Simulation summary

- BiTe<sub>2</sub> in C2/m, no. 12, two-dimensional crystal, 3 layers: r2SCAN+rVV10 energy of cleavage 0.43 J/m^2